hexagonal Cr1 Se6 Ta3 (P6₃22) / r2SCAN with spin–orbit coupling / magnetocrystalline anisotropy constant: -2.32 MJ/m³ / magnetocrystalline anisotropy (MCA): -2.9 meV per magnetic atom / spin magnetisation: 0.18 T